{"formula": "Ba₂Au₂SnSbGe₄", "sg": "Amm2, #38", "xc": "PET-OMat-S (machine-learned potential)", "cell volume (20 atoms) [Å³]": 513.8}